Calculated properties

Within DFT-HSE06, monoclinic Cs-Li-In-Sn compound Cs₄LiInSn₃ (Cc) is found to have a calculated least direct gap of 1.12 eV and a calculated band gap with spin-orbit coupling of 1.11 eV.
monoclinic Na₂BiSbS₄ (P2/m) was studied in DFT-HSE06, where its calculated least direct gap equals 1.93 eV, its calculated band gap with spin-orbit coupling equals 1.35 eV and its calculated least direct gap with spin-orbit coupling equals 1.60 eV.
Within DFT-r2SCAN, Nd2Tb4O8(O2) (C2/m) (remark: 4f levels left out) is found to have a calculated least direct gap of 4.55 eV.
TlUTe2Cl (P21/m) was studied in DFT-HSE06, where its calculated least direct gap equals 1.81 eV.
Al2BiSb (I-42d) was studied in optB86b-vdW, where its calculated least direct gap equals 0.49 eV.
Within DFT-HSE06, Fr2NaEuF6 (Fm-3m) is found to have a calculated least direct gap of 5.19 eV.
Within DFT-r2SCAN, rhombohedral PdCr₆S₈ (palladium chromium sulfide) (R3̄) is found to have a calculated least direct gap of 0.46 eV.
monoclinic BaY₂SnSe₆ (barium yttrium tin selenide) (P2₁/m) was studied in DFT-r2SCAN, where its calculated least direct gap equals 0.26 eV.